{"compound": "NaMgI3", "space_group": "R-3", "method": "r²SCAN, harmonic", "ω_upper/ω_lower of the lowest phonon gap (r2SCAN, 1 if none)": 1.2, "vibrational zero-point energy at the r²SCAN level [meV/atom]": 19.1, "DFT (r2SCAN) vibrational entropy at T = 298 K [J/(mol K)]": 234.5}
{"compound": "V3O", "space_group": "C2/m", "system": "element: O", "method": "PET-MAD, harmonic (on a structure that the potential relaxed and DFT didn't)", "MLIP ratio of the top to the bottom of the first phonon gap (1 if gapless)": 1.09, "zero-point vibrational energy (ZPVE) from a machine-learning interatomic potential [meV/atom]": 54.9, "vibrational entropy at 298 K from a machine-learning potential [J/(mol K)]": 80.4, "lattice specific heat Cv at 298 K (harmonic phonons, ML potential) [J/(mol K)]": 83.6, "O phonon band center (MLIP) [cm^-1]": 434, "√⟨u²⟩ per Cartesian direction for O at T = 298 K (machine-learned force field) [Å]": 0.068}
{"compound": "Ba2Sr", "space_group": "Cmcm", "system": "temperature: 300", "method": "PET-OMat, anharmonic (SCPH), at 300 K, on a structure that the potential relaxed and DFT didn't", "V(300 K) from SCPH with an ML potential [Å3/atom]": 61.72, "S_vib (300 K, SCPH, MLIP) [J/(mol K)]": 180.3}
{"compound": "LiIrGa2", "space_group": "Fm-3m", "system": "under 9 GPa", "method": "PET-OMAD-S (machine-learned potential)", "wavenumber of the lowest-lying optical phonon at the Brillouin zone centre (negative if imaginary) [cm^-1]": 173.8, "linear CTE α_avg (300 K) [10⁻⁶/K]": 10.38, "Grüneisen parameter at 300 K": 1.828, "Cp(300 K) [J/(mol K)]": 91.16, "298.15 K entropy [J/(mol K)]": 120.84}
{"compound": "Ga2BAs2Sb", "space_group": "I-4m2", "method": "PET-OMAD-S (machine-learned potential)", "wavenumber of the lowest-lying optical phonon at the Brillouin zone centre (negative if imaginary) [cm^-1]": 63.04, "linear CTE α_avg (300 K) [10⁻⁶/K]": 6.791, "Grüneisen parameter at 300 K": 0.860, "Cp(300 K) [J/(mol K)]": 134.22, "298.15 K entropy [J/(mol K)]": 182.28}
{"compound": "RhAl3", "space_group": "P-6m2", "method": "DFT-PBEsol", "298.15 K entropy [J/(mol K)]": 107.92}
{"compound": "Cu2MgS2", "space_group": "P-3m1", "method": "PBEsol, harmonic", "top-to-bottom frequency ratio of the lowest-lying gap in the PBEsol phonon spectrum (1 when there is no gap)": 1, "PBEsol zero-point energy [meV/atom]": 33.3, "vibrational entropy at 298 K (PBEsol) [J/(mol K)]": 164.0}
{"compound": "ReTe2", "space_group": "P21/c", "system": "element: Te", "method": "r²SCAN+rVV10, harmonic", "ω_upper/ω_lower of the lowest phonon gap (r2SCAN, 1 if none)": 1, "vibrational zero-point energy at the r²SCAN level [meV/atom]": 29.5, "DFT (r2SCAN) vibrational entropy at T = 298 K [J/(mol K)]": 101.1, "mean vibration frequency of tellurium atoms with the r²SCAN meta-GGA [cm^-1]": 160, "tellurium mean force constant ⟨F⟩ calculated with r2SCAN [N/m]": 209, "1D u_rms(Te) at 0 K (r2SCAN) [Å]": 0.0307}
{"compound": "ReRuOs2", "space_group": "Pmm2", "system": "element: Ru", "method": "PBEsol, harmonic", "top-to-bottom frequency ratio of the lowest-lying gap in the PBEsol phonon spectrum (1 when there is no gap)": 1, "PBEsol zero-point energy [meV/atom]": 32.5, "vibrational entropy at 298 K (PBEsol) [J/(mol K)]": 123.2, "normalized first moment of the Ru partial phonon DOS (PBEsol) [cm^-1]": 214, "ruthenium mean force constant ⟨F⟩ calculated with PBEsol [N/m]": 281, "1D u_rms (Ru, 0 K, PBEsol) [Å]": 0.0286}
{"compound": "Zr6MoSb2", "space_group": "P-62m", "method": "a learned potential, harmonic, on a structure that the potential relaxed and DFT didn't", "MLIP ratio of the top to the bottom of the first phonon gap (1 if gapless)": 1, "zero-point vibrational energy (ZPVE) from a machine-learning interatomic potential [meV/atom]": 26.9, "vibrational entropy at 298 K from a machine-learning potential [J/(mol K)]": 324.0}
{"compound": "ZB InAs", "method": "PET-OMAD-S (machine-learned potential)", "linear CTE α_avg (300 K) [10⁻⁶/K]": 6.106, "Grüneisen parameter at 300 K": 0.705, "Cp(300 K) [J/(mol K)]": 47.78, "298.15 K entropy [J/(mol K)]": 78.44, "expt.": "linear thermal expansion coefficient 5.2 10⁻⁶/K, Grüneisen parameter 0.54 (298 K), heat capacity 47.4 J/(mol K) (zincblende), standard entropy 75.7 J/(mol K) (single crystal, 298 K)"}
{"compound": "La2YAl", "space_group": "Cmcm", "method": "PBEsol, harmonic", "top-to-bottom frequency ratio of the lowest-lying gap in the PBEsol phonon spectrum (1 when there is no gap)": 1.11, "PBEsol zero-point energy [meV/atom]": 20.7, "vibrational entropy at 298 K (PBEsol) [J/(mol K)]": 176.8}